- Ta(110)/SrV2O6(100) stack: r²SCAN+rVV10 (remark: this method failed a lab check: work of separation) ideal work of separation 2.14 J m-2
- Hf/AlGaSb2(001) Schottky junction: r²SCAN with HSE06 band edges (remark: this method failed a lab check: a barrier's change between two contacts on one III–V crystal; this method failed a lab check: a barrier's change between two nitrides or other such compounds on Si or Ge) n-type Schottky barrier 0.501 eV
- Th3Au2Si4 (#12): r²SCAN maximum ρλ over the transport axes 51.5 ×10⁻¹⁶ Ω m²
- MgZnAl4S8 (F-43m): r²SCAN magnetic moment per atom 0.00 μB/atom